Calculated properties

Within PBEsol, rhombohedral AuGaO₂ [R3̄m] is found to have a B_0 of 175 GPa.

Within r2SCAN, monoclinic CoSbAs [P2₁/c] is found to have a B_0 of 124 GPa.

monoclinic Zr₅TaN₆ [C2/m] was studied in r2SCAN, where its B_0 equals 277 GPa.

monoclinic K₂Li₃FeO₄ [P2₁/c] was studied in r2SCAN+U, where its B_0 equals 63 GPa.

orthorhombic Hf₂ZrIn₃ [Cmmm] was studied in HSE06, where its B_0 equals 104 GPa.

Within r2SCAN, orthorhombic CaCuAg₂Al₂ [Cmmm] is found to have a B_0 of 83 GPa.

orthorhombic InSnF₅ [Immm] was studied in r2SCAN, where its B_0 equals 67 GPa.

Within r2SCAN+U, trigonal Cr₄V₂O₉ [P3̄c1] is found to have a B_0 of 230 GPa.

Within r2SCAN, cubic MnPt₆In [Fm3̄m] is found to have a B_0 of 220 GPa.

Within r2SCAN, tetragonal Sc₂S [P4/nmm] is found to have a B_0 of 79 GPa.

Within r2SCAN, trigonal CuHf₃S₆ [P31m] is found to have a B_0 of 55 GPa.

tetragonal Zn₂InAl₂ [I4/mmm] was studied in PET-MAD-S 1.6 (machine-learned potential), where its B_0 equals 63 GPa.

Within r2SCAN, orthorhombic ScNiIrZn [Pmmm] is found to have a B_0 of 168 GPa.

Within PBEsol, Ag3Co [I4/mmm] (remark: not the ground state) is found to have a B_0 of 129 GPa.

orthorhombic ZrGeTe₃Se [Cmc2₁] was studied in r2SCAN+rVV10, where its B_0 equals 27 GPa.

Within PET-OMat-S (machine-learned potential), rhombohedral LaFe₂Al [R3̄m] is found to have a B_0 of 75 GPa.

Within r2SCAN, trigonal MgInAlF₆ [P312] is found to have a B_0 of 44 GPa.

monoclinic Ca₃Ag₄Ga₂ [C2/m] was studied in r2SCAN, where its B_0 equals 53 GPa.

orthorhombic YTaIr₂Sb₂ [Pmn2₁] was studied in r2SCAN, where its B_0 equals 144 GPa.

Within r2SCAN, Mg2HfZr2 [I4/mmm] is found to have a B_0 of 68 GPa.

Within r2SCAN+rVV10, NaSr2AlP3 [C2/m] is found to have a B_0 of 51 GPa.

Within r2SCAN, antiperovskite Nd₃InN [Pm3̄m] is found to have a B_0 of 81 GPa.

hexagonal Nb₄SnC₂N [P6̄m2] was studied in r2SCAN, where its B_0 equals 214 GPa.

rhombohedral Th₂CSe [R3̄m] was studied in r2SCAN+rVV10, where its B_0 equals 121 GPa.